DFT results

When HfNb2C3 (Immm, No. 71) is calculated with DFT-r2SCAN, the magnitude of CQ(Nb) is 6.12 MHz and the frequency of the uppermost Nb NQR line is 1.02 MHz. When CaLa2Pd4Ga3 (P-4m2, No. 115) is calculated with DFT-r2SCAN, the magnitude of CQ(La) is 27.0 MHz and the frequency of the uppermost La NQR line is 5.57 MHz. When Mg4ZnIn4 (I4/mmm, No. 139) is calculated with DFT-r2SCAN, the magnitude of CQ(Zn) is 4.81 MHz, the frequency of the uppermost Zn NQR line is 1.44 MHz, the Vzz(In) is 4.09 ×10²¹ V/m², the EFG asymmetry parameter η at the In site is 0.07, the magnitude of CQ(In) is 76.3 MHz and the frequency of the uppermost In NQR line is 12.7 MHz. We ran r²SCAN+U on Rb2SrPu2O7 (Aem2, No. 39) and found that its magnitude of CQ(Sr) is 44.4 MHz and its frequency of the uppermost Sr NQR line is 7.39 MHz. When CaNiAg (Imma, No. 74) is calculated with DFT-r2SCAN, the magnitude of CQ(Ni) is 9.65 MHz, the frequency of the uppermost Ni NQR line is 5.11 MHz, the Vzz(Ag) is -12.6 ×10²¹ V/m² and the EFG asymmetry parameter η at the Ag site is 0.07. We ran DFT-r2SCAN on CaLa2RhO6 (P21/c, No. 14) and found that its magnitude of CQ(La) is 59.7 MHz, its frequency of the uppermost La NQR line is 12.7 MHz, its Vzz(Rh) is -17.6 ×10²¹ V/m² and its EFG asymmetry parameter η at the Rh site is 0.19. We ran DFT-r2SCAN on Mg4InSn (P4/mmm, No. 123) and found that its magnitude of CQ(In) is 127 MHz, its frequency of the uppermost In NQR line is 21.2 MHz, its Vzz(Sn) is 1.17 ×10²¹ V/m² and its EFG asymmetry parameter η at the Sn site is 0.00. We ran DFT-r2SCAN on MgMn2Ga2 (P4/mbm, No. 127) and found that its magnitude of CQ(Mn) is 33.7 MHz, its frequency of the uppermost Mn NQR line is 8.99 MHz, its Vzz(Ga) is 3.26 ×10²¹ V/m², its EFG asymmetry parameter η at the Ga site is 0.68, its magnitude of CQ(Ga) is 13.5 MHz and its frequency of the uppermost Ga NQR line is 7.23 MHz. We ran r²SCAN+rVV10 on BaAu2InSe4 (I222, No. 23) and found that its magnitude of CQ(In) is 11.4 MHz, its frequency of the uppermost In NQR line is 1.81 MHz, its Vzz(Se) is -30.3 ×10²¹ V/m² and its EFG asymmetry parameter η at the Se site is 0.51. When ScMn11B (P1, No. 1) is calculated with DFT-r2SCAN, the magnitude of CQ(B) is 0.938 MHz and the frequency of the uppermost B NQR line is 0.498 MHz. We ran r²SCAN+U on Ba2MnNbO6 (I4/mmm, No. 139) and found that its magnitude of CQ(Mn) is 14.3 MHz, its frequency of the uppermost Mn NQR line is 4.30 MHz, its Vzz(Nb) is -9.73 ×10²¹ V/m², its EFG asymmetry parameter η at the Nb site is 0.00, its magnitude of CQ(Nb) is 75.3 MHz and its frequency of the uppermost Nb NQR line is 12.5 MHz. When Sr2CaPd6PtB2 (R-3m, No. 166) is calculated with DFT-r2SCAN, the magnitude of CQ(Ca) is 3.87 MHz, the frequency of the uppermost Ca NQR line is 0.829 MHz, the Vzz(Pd) is -9.31 ×10²¹ V/m², the EFG asymmetry parameter η at the Pd site is 0.72, the magnitude of CQ(Pd) is 149 MHz and the frequency of the uppermost Pd NQR line is 41.2 MHz. When Hf6NiGe2 (P-62m, No. 189) is calculated with DFT-r2SCAN, the magnitude of CQ(Ge) is 20.8 MHz and the frequency of the uppermost Ge NQR line is 3.46 MHz. We ran DFT-r2SCAN on Au2NbAl (P4/mmm) and found that its magnitude of CQ(Al) is 1.09 MHz and its frequency of the uppermost Al NQR line is 0.326 MHz. When HfZrNiP (P21/m, No. 11) is calculated with DFT-r2SCAN, the magnitude of CQ(Zr) is 13.6 MHz, the frequency of the uppermost Zr NQR line is 3.89 MHz, the Vzz(Ni) is -2.42 ×10²¹ V/m², the EFG asymmetry parameter η at the Ni site is 0.56, the magnitude of CQ(Ni) is 9.50 MHz and the frequency of the uppermost Ni NQR line is 4.99 MHz. We ran DFT-r2SCAN on SrNiIrAs2 (I-4m2, No. 119) and found that its magnitude of CQ(Ni) is 11.3 MHz, its frequency of the uppermost Ni NQR line is 5.66 MHz, its EFG asymmetry parameter η at the As site is 0.98, its magnitude of CQ(As) is 7.25 MHz and its frequency of the uppermost As NQR line is 4.17 MHz.